Na$_{4}$Ta$_{2}$NbBiO$_{12}$ in No. 139 | GGA-PBE | unit-cell volume 521.0 Å³ | number of atoms in the cell 40 | volume per atom 13.03 Å³
HfZrN2 in P63/mmc | r²SCAN | volume of the conventional unit cell (8 atoms) 94.64 Å³
CaNiPt2 in R-3m | r²SCAN | unit cell volume (hexagonal axes, Z = 9) 612.7 Å³ | volume per atom 17.02 Å³
ordered Si$_{0.5}$Sn$_{0.5}$ in No. 164 | PET-OMAD-S (machine-learned potential) | unit-cell volume (4 atoms) 105.9 Å³